Calculated properties

Formula & Space group & Functional & Result \\
\hline
CoY2MgO6 & R-3 & SevenNet-0 (machine-learned potential) & conventional cell volume (hexagonal axes) 334.4 Å³; number of formula units Z 3; volume per atom 11.15 Å³ \\
simple cubic elemental bismuth & - & r2SCAN+D3(BJ) & cell volume 33.70 Å³; number of atoms in the cell 1 \\
wurtzite zinc monosulfide & P6_3mc & PBEsol & unit cell volume 77.07 Å³; number of formula units Z 2; volume per atom 19.27 Å³ \\
cubic stannous telluride & - & PET-MAD-S 1.6 (machine-learned potential) & volume of the unit cell (Z = 4) 260.5 Å³ \\
orthorhombic diantimony triselenide & - & HSE06+D3 & unit cell volume 512.8 Å³; number of atoms in the cell 20 \\
ZnAgPt2 & P4/mmm & r2SCAN & cell volume 60.68 Å³; number of formula units Z 1 \\
HfTiSi2 & P21/m & PBEsol & unit cell volume 125.3 Å³; number of formula units Z 2 \\
KSbP2S6 & P21 & r2SCAN & volume of the conventional unit cell 513.2 Å³; number of atoms in the cell 20 \\